Simulation summary

Calculations on Pb2GeI6 in #166 with r²SCAN+rVV10 yield a convex hull distance ΔE_hull of 12 meV per atom, a crystal binding energy relative to isolated atoms of 2.69 eV per atom, a ρ_calc of 5.77 g/cm³ and a formation energy with SOC of -0.517 eV per atom. With r²SCAN+rVV10, we obtain for KHg2AuBr8 in #2 a convex hull distance ΔE_hull of 55 meV per atom, a crystal binding energy relative to isolated atoms of 2.14 eV per atom, a ρ_calc of 5.34 g/cm³ and a formation energy with SOC of -0.632 eV per atom. Calculations on K3Ga2(PO4)3 in #33 with r²SCAN yield a convex hull distance ΔE_hull of 0.0 meV per atom, a crystal binding energy relative to isolated atoms of 5.02 eV per atom and a ρ_calc of 2.88 g/cm³. With r²SCAN, we obtain for Ba6Bi2Te3O18 in #71 a convex hull distance ΔE_hull of 0.0 meV per atom, a crystal binding energy relative to isolated atoms of 4.72 eV per atom, a ρ_calc of 6.88 g/cm³ and a formation energy with SOC of -2.103 eV per atom. Calculations on Cs2AgHgCl6 in I4/mmm with r²SCAN+rVV10 yield a convex hull distance ΔE_hull of 9 meV per atom, a crystal binding energy relative to isolated atoms of 2.78 eV per atom, a ρ_calc of 4.51 g/cm³ and a formation energy with SOC of -1.447 eV per atom. Calculations on KInSiSe3 in #2 with r²SCAN+rVV10 yield a convex hull distance ΔE_hull of 90 meV per atom, a crystal binding energy relative to isolated atoms of 3.54 eV per atom and a ρ_calc of 4.00 g/cm³. With r²SCAN, we obtain for MgSO4 in #31 a convex hull distance ΔE_hull of 27 meV per atom, a crystal binding energy relative to isolated atoms of 4.77 eV per atom and a ρ_calc of 3.11 g/cm³. When MgSO4 (phase not stated) is measured, the cohesive energy is 2708.1 kJ/mol (298 K) and the density is 2.96 g/cm³. With r²SCAN+U, we obtain for VPO4 in Cc a convex hull distance ΔE_hull of 94 meV per atom and a ρ_calc of 4.06 g/cm³. With r²SCAN, we obtain for Li5TcO5 in #12 a convex hull distance ΔE_hull of 13 meV per atom, a crystal binding energy relative to isolated atoms of 4.57 eV per atom and a ρ_calc of 3.47 g/cm³. With r²SCAN+rVV10, we obtain for C10H9N3O2 in P21 a convex hull distance ΔE_hull of 220 meV per atom, a crystal binding energy relative to isolated atoms of 5.10 eV per atom and a ρ_calc of 1.51 g/cm³. With r²SCAN, we obtain for RaSrBiCmO6 in P-1 a convex hull distance ΔE_hull of 26 meV per atom, a crystal binding energy relative to isolated atoms of 5.15 eV per atom, a ρ_calc of 8.81 g/cm³, a M_tot of 0.00 μB per formula unit and a formation energy with SOC of -2.466 eV per atom. Calculations on CrHfF6 in #139 with r²SCAN+U yield a convex hull distance ΔE_hull of 34 meV per atom, a ρ_calc of 4.13 g/cm³ and a formation energy with SOC of -3.537 eV per atom. Calculations on UScPo3 in #63 with r²SCAN+rVV10 (remark: Two compounds that might be among its lowest competing phases, U11Po20 (structure by analogy, space group P4, with 31 atoms in its primitive cell) and U8ScPo17 (structure by analogy, space group C2/m, with 26 atoms in its primitive cell), went uncalculated, so the energy above the hull may be too low) yield a convex hull distance ΔE_hull of 0.0 meV per atom. With r²SCAN+rVV10, we obtain for CaIn2SnBr6 in #146 a convex hull distance ΔE_hull of 60 meV per atom, a crystal binding energy relative to isolated atoms of 3.17 eV per atom, a ρ_calc of 4.13 g/cm³ and a formation energy with SOC of -1.173 eV per atom. Calculations on Ba2YInO5 in Cmc21 with r²SCAN yield a convex hull distance ΔE_hull of 41 meV per atom, a crystal binding energy relative to isolated atoms of 5.58 eV per atom and a ρ_calc of 6.19 g/cm³. Calculations on Ba2SrB6O12 in #167 with r²SCAN yield a convex hull distance ΔE_hull of 2 meV per atom, a crystal binding energy relative to isolated atoms of 6.58 eV per atom and a ρ_calc of 3.69 g/cm³. With r²SCAN, we obtain for defect wurtzite C2HN3 a convex hull distance ΔE_hull of 336 meV per atom, a crystal binding energy relative to isolated atoms of 5.07 eV per atom and a ρ_calc of 3.22 g/cm³. With r²SCAN+rVV10, we obtain for LiAg2Br3 in #9 a convex hull distance ΔE_hull of 56 meV per atom, a crystal binding energy relative to isolated atoms of 2.88 eV per atom and a ρ_calc of 4.64 g/cm³. With r²SCAN+rVV10, we obtain for Sr5Si2I2 in #64 a convex hull distance ΔE_hull of 40 meV per atom, a crystal binding energy relative to isolated atoms of 3.44 eV per atom, a ρ_calc of 3.81 g/cm³ and a formation energy with SOC of -0.959 eV per atom. With r²SCAN+rVV10, we obtain for Sn(HF2)F3 in #15 a convex hull distance ΔE_hull of 46 meV per atom, a crystal binding energy relative to isolated atoms of 3.80 eV per atom, a ρ_calc of 4.23 g/cm³ and a formation energy with SOC of -2.339 eV per atom. With r²SCAN, we obtain for Ti2Pd2InBi in #122 a convex hull distance ΔE_hull of 31 meV per atom, a crystal binding energy relative to isolated atoms of 4.17 eV per atom, a ρ_calc of 8.63 g/cm³ and a formation energy with SOC of -0.439 eV per atom. Calculations on Ba2LaFeO5 in #14 with r²SCAN+U yield a convex hull distance ΔE_hull of 4 meV per atom and a ρ_calc of 5.77 g/cm³. With r²SCAN+rVV10, we obtain for Cd(H2PO4)2·2H2O in #14 a convex hull distance ΔE_hull of 0.0 meV per atom, a crystal binding energy relative to isolated atoms of 4.24 eV per atom and a ρ_calc of 2.87 g/cm³. Experimentally, Cd(H2PO4)2(H2O)2 (triclinic) has a density of 2.74 g/cm³ (288 K). Calculations on Ra2SrS3 in #164 with r²SCAN+rVV10 yield a convex hull distance ΔE_hull of 26 meV per atom, a crystal binding energy relative to isolated atoms of 4.75 eV per atom, a ρ_calc of 5.38 g/cm³ and a formation energy with SOC of -2.330 eV per atom. With r²SCAN+rVV10, we obtain for Na2YAcS4 in #10 a convex hull distance ΔE_hull of 32 meV per atom, a crystal binding energy relative to isolated atoms of 4.95 eV per atom, a ρ_calc of 4.12 g/cm³ and a formation energy with SOC of -2.102 eV per atom. Calculations on BaC2O4·H2O in #12 with r²SCAN yield a convex hull distance ΔE_hull of 46 meV per atom, a crystal binding energy relative to isolated atoms of 5.31 eV per atom and a ρ_calc of 3.45 g/cm³. With r²SCAN+rVV10, we obtain for Rb2HgTcCl6 in #12 a convex hull distance ΔE_hull of 121 meV per atom, a crystal binding energy relative to isolated atoms of 3.15 eV per atom, a ρ_calc of 3.14 g/cm³ and a formation energy with SOC of -1.446 eV per atom. With r²SCAN, we obtain for La3Cu3Sb4 in #220 a convex hull distance ΔE_hull of 0.0 meV per atom, a crystal binding energy relative to isolated atoms of 4.32 eV per atom, a ρ_calc of 7.52 g/cm³ and a formation energy with SOC of -0.953 eV per atom. With r²SCAN, we obtain for AgVSe2 in #57 a convex hull distance ΔE_hull of 85 meV per atom, a crystal binding energy relative to isolated atoms of 3.74 eV per atom and a ρ_calc of 6.21 g/cm³. With r²SCAN+rVV10, we obtain for BaZrS3 in #12 a convex hull distance ΔE_hull of 65 meV per atom, a crystal binding energy relative to isolated atoms of 5.59 eV per atom and a ρ_calc of 4.22 g/cm³. Calculations on RbUWO6 in Imma with r²SCAN+U yield a convex hull distance ΔE_hull of 28 meV per atom and a ρ_calc of 6.42 g/cm³. Calculations on Rb2U3Se8 in #12 with r²SCAN+rVV10 yield a convex hull distance ΔE_hull of 63 meV per atom, a crystal binding energy relative to isolated atoms of 4.59 eV per atom, a ρ_calc of 5.42 g/cm³ and a formation energy with SOC of -1.430 eV per atom.